Crystal, Symmetry, Functional, Result
monoclinic AlNH2, "Cm, monoclinic", HSE06+D3(BJ), unit cell volume (Z = 2) 75.93 Å³; volume per atom 9.492 Å³
cubic Y2AuZn, "Fm-3m, cubic", GGA-PBEsol, unit cell volume 354.2 Å³; number of formula units Z 4
Nb5Co4Ge, C2/m, r²SCAN, unit cell volume (Z = 4) 582.0 Å³; volume per atom 14.55 Å³
tetragonal Hf2TiSi2, "P4/mbm, tetragonal", HSE, unit cell volume (Z = 2) 171.2 Å³
monoclinic Y6As5S, "C2/m, monoclinic", PET-MAD-S 1.6 (machine-learned potential), unit cell volume 579.1 Å³; number of formula units Z 2
AgLuS2, R-3m, r2SCAN+rVV10, "unit cell volume (hexagonal axes, 12 atoms) 244.2 Å³"
tetragonal CClN, "P4/nmm, tetragonal", rVV10, unit cell volume 119.6 Å³; number of atoms in the cell 6
wurtzite gallium nitride, "P63mc, hexagonal", GFN1-xTB (tight binding), unit cell volume (Z = 2) 51.84 Å³
cubic HfZr3N, "Pm-3m, cubic", GGA-PBEsol, unit cell volume 91.19 Å³; number of atoms in the cell 5; volume per atom 18.24 Å³
Ta5Ru4Rh, P4/mmm, r²SCAN, unit cell volume (Z = 1) 157.9 Å³
trigonal Ca6P3Br2Cl, "P31m, trigonal", GGA-PBEsol, unit cell volume (Z = 1) 346.4 Å³; volume per atom 28.86 Å³
Cd2OS, Pmmn, r²SCAN, unit cell volume 140.8 Å³; number of formula units Z 2